[MACE-MPA-0 (machine-learned potential)] Zr2BiKO6 (P4/mmm): cell volume V = 146.2 Å³, number of formula units Z = 1
[rev-vdW-DF2] ZnNbI4 (C2/m): cell volume V (12 atoms) = 379.1 Å³
[PET-MAD-S 1.6 (machine-learned potential)] GeTi3C3Sn (Amm2): cell volume V = 258.8 Å³, number of formula units Z = 2
[r2SCAN] PdK2TeO5 (Cmcm): cell volume V = 526.0 Å³, number of atoms in the cell = 36
[r2SCAN] Hg2GdNaO4 (C2/c): cell volume V (Z = 4) = 532.8 Å³
[MS-B86bl] CdSe (Fm-3m): cell volume V = 186.6 Å³, number of atoms in the cell = 8
[PBEsol] Cd4CaSrSb4 (C2/m): cell volume V = 576.4 Å³, number of formula units Z = 2, volume per atom = 28.82 Å³
[PBE] NaMgP (P4/nmm): cell volume V = 129.7 Å³, number of atoms in the cell = 6